Calculated properties

* YFeW2O8 (space group P-1): r2SCAN+U mass-specific isochoric heat capacity at 298 K 0.353 J/g·K
* C48H20Cl4 (space group P-1), at 2 GPa: rVV10 (remark: without LO-TO splitting) ω_max(Γ) 3222 cm⁻¹